DFT-r2SCAN gives Na2CeS3 (C2/m) a unit cell volume of 562.1 Å³ and a number of formula units Z of 4.
MACE-MPA-0 (machine-learned potential) predicts that rhombohedral SnZnO2 (#166) has a unit cell volume (hexagonal axes) of 158.9 Å³ and a number of formula units Z of 3.